Calculated properties

Task: estimate the r²SCAN result for the point defect v$_\text{Si}^{×}$ in tetragonal Ir$_{2}$Mg$_{2}$Si (P4/mbm) (40-atom cell).
Answer: mean outward shift of the defect site's first shell of neighbours 0.056 Å and largest shift of a host atom 0.086 Å

Task: estimate the r2SCAN+SOC result for tetragonal Fe$_{2}$Hf$_{3}$Ru (P4/mmm).
Answer: magnetic anisotropy constant -1.11 MJ/m³ and magnetic anisotropy energy -0.33 meV per magnetic atom